Computed values

1. monoclinic NpAsSe [P2_1/m]: r²SCAN maximum sphere-projected spin moment 3.68 μ_B
2. cubic MgAuBi [F-43m]: r2SCAN+rVV10 volume-normalized absorption cross section of a small nanosphere in water (400–700 nm) 9.4 μm²/μm³, volume-normalized absorption cross section of a small nanosphere in water (700–1350 nm) 6.9 μm²/μm³
3. tetragonal MgTi2CSn [P4/mmm]: PBEsol+DMFT largest persistent d-electron local moment in the paramagnet 0.248 μ_B, largest unscreened (instantaneous) d-shell local moment 1.630 μ_B, quasiparticle mass enhancement 1/Z 1.260
4. TiRuZn4 [F-43m]: HSE06 calculated Eg^dir 0.26 eV, bandgap calculated with spin–orbit coupling (SOC) 0.21 eV, calculated Eg^dir (with SOC) 0.21 eV
5. rhombohedral ordered Hg0.5Zn0.5Se [R3m]: r2SCAN+rVV10 energy separation between the two highest valence bands 0.00 eV
6. monoclinic Pt6Si5 [P2_1/m]: r2SCAN, quasi-harmonic to first order direction-averaged linear expansion coefficient αL(300 K) computed with the r2SCAN functional 8.8 ppm/K, r²SCAN mean coefficient of linear thermal expansion (CLTE) between 300 and 1000 K 9.4 ppm/K, average Grüneisen parameter at 300 K (r2SCAN) 2.07, thermal pressure coefficient αK_T at 300 K calculated with r²SCAN 5.08 MPa/K
7. alpha-MoO3 [Pnma], geometry from r2SCAN plus rVV10 nonlocal correlation: HSE06 calculated VBM–CBM gap 3.3 eV; vs experiment: band gap = 2.9 eV (direct)
8. monoclinic Ba4RhAsBrCl [P2/m], uniaxial strain ε = +2% along [010]: PBEsol strain energy Es 1.656 meV per atom, uniaxial stress (tension positive) 0.778 GPa